DFT results

PdGe [No. 198]
functional: HSE12s
unit cell volume (Z = 4): 124.3 Å³
volume per atom: 15.54 Å³

RbTa(BO₃)₂ [No. 148]
functional: r2SCAN
unit cell volume (hexagonal axes): 395.1 Å³
number of formula units Z: 3

MoSSe [No. 186]
functional: optB88-vdW
unit cell volume (Z = 2): 117.6 Å³

Ba₂Ga₃Si [No. 191]
functional: PBEsol
cell volume V (12 atoms): 321.0 Å³

Ta₂TiC₃ [No. 139]
functional: MACE-MPA-0 (machine-learned potential)
cell volume V (12 atoms): 130.1 Å³

Ni₅O₈ [No. 12]
functional: PET-OMat-S (machine-learned potential)
remark: not the ground state
cell volume (Z = 2): 254.6 Å³

TiNbMo₂ [No. 225]
functional: PBEsol
cell volume (16 atoms): 252.6 Å³
volume per atom: 15.79 Å³

alpha-V₂O₅ [No. 59]
functional: r2SCAN+D3(BJ)
cell volume: 174.2 Å³
number of atoms in the cell: 14

K₂ScInCl₆ [No. 148]
functional: r2SCAN+rVV10
volume of the conventional unit cell (hexagonal axes): 892.3 Å³
number of formula units Z: 3
volume per atom: 29.74 Å³

rock-salt CaS [Fm-3m]
functional: rev-vdW-DF2
volume of the conventional unit cell (8 atoms): 181.3 Å³

Ga₄TeSe₃ [No. 160]
functional: HSE06+D3
unit cell volume (hexagonal axes): 1272 Å³
number of formula units Z: 6

Tl2ZrBr6 [R-3]
functional: rev-vdW-DF2
conventional cell volume (hexagonal axes, Z = 3): 867.5 Å³
volume per atom: 32.13 Å³

Ru₂NiCu [No. 166]
functional: PET-OMat-S (machine-learned potential)
volume of the unit cell (hexagonal axes): 153.1 Å³
number of atoms in the cell: 12

Sn₂TiSiO₈ [No. 119]
functional: PBE+U
unit cell volume: 283.6 Å³
number of atoms in the cell: 24

titanite (CaTiSiO₅) [No. 15]
functional: r2SCAN+D3(BJ)-ATM
unit cell volume (32 atoms): 365.1 Å³
volume per atom: 11.41 Å³

Pb4Se3Te [Cmmm]
functional: LAK
unit cell volume: 525.6 Å³
number of formula units Z: 2
volume per atom: 32.85 Å³